Simulation summary

- monoclinic BaV10O17 (C2/c), transition: Curie: r²SCAN+U linear response mean-field TC from linear-response exchange parameters 621 K